LDA predicts that Au8TeS3Se4 (#156) has a unit cell volume (16 atoms) of 376.5 Å³. r²SCAN gives CsTl2F3 (#164) a unit-cell volume (Z = 1) of 139.7 Å³. PET-OMat-S (machine-learned potential) gives CaHfH6 (R-3m) a cell volume V (hexagonal axes) of 185.1 Å³ and a number of atoms in the cell of 24. r2SCAN+D3(BJ) predicts that MgAl2GeO6 (#164) has a unit-cell volume of 103.6 Å³ and a number of atoms in the cell of 10. r2SCAN+SOC predicts that Au4Al3 (I4/mmm) has a cell volume V of 228.9 Å³ and a number of formula units Z of 2. GFN1-xTB (tight binding) gives delta′-Ti2N a volume of the conventional unit cell of 147.0 Å³ and a number of atoms in the cell of 12. r²SCAN gives ThUGa3Al3 (#187) a unit cell volume of 162.1 Å³ and a number of atoms in the cell of 8. PET-MAD-S 1.6 (machine-learned potential) predicts that Sn6GeC9 (#160) has a volume of the unit cell (hexagonal axes) of 729.4 Å³ and a number of formula units Z of 3.